DFT results

Holes in hexagonal BaReH₉ (#194) was studied in r²SCAN + SOC, where its Seebeck coefficient at 900 K (doping 1e+18 per cm³) equals 667 μV/K, its Seebeck coefficient at 900 K (doping 1e+19 per cm³) equals 470 μV/K, its Seebeck coefficient at 900 K (doping 1e+20 per cm³) equals 282 μV/K and its Seebeck coefficient at 900 K (doping 1e+21 per cm³) equals 135 μV/K.
monoclinic Cu₂Ga₂Te₃Se (#5) was studied in HSE06 + SOC, where its undoped Seebeck coefficient (best conducting, 600 K) equals -600 μV/K, its undoped Seebeck coefficient (best conducting, 900 K) equals -371 μV/K, its undoped Seebeck coefficient (second, 600 K) equals -559 μV/K, its undoped Seebeck coefficient (second, 900 K) equals -342 μV/K, its undoped Seebeck coefficient (third, 600 K) equals -486 μV/K and its undoped Seebeck coefficient (third, 900 K) equals -254 μV/K.